Computed values

DFT-r2SCAN run on CaSc2FeO6 (R-3) finished: unit cell volume (hexagonal axes) = 352.8 Å³, number of atoms in the cell = 30